Simulation summary

According to r2SCAN+U, Na$_{12}$Co$_4$(CO$_3$)$_4$(PO$_4$)$_3$(SeO$_4$) (P1) has a unit cell volume of 607.9 Å³ and a number of atoms in the cell of 52.
At the r2SCAN+D3(BJ)-ATM level, TaW$_2$SiMo$_2$ (I4/mmm) shows a unit cell volume of 370.6 Å³ and a number of formula units Z of 4.
At the PET-OMAD-S (machine-learned potential) level, NbMoN2 (P63/mmc) shows a unit cell volume of 81.53 Å³, a number of atoms in the cell of 8 and a volume per atom of 10.19 Å³.
According to r2SCAN meta-GGA, ZnSi$_7$AsP (R3m) has a unit cell volume (hexagonal axes, 30 atoms) of 610.5 Å³.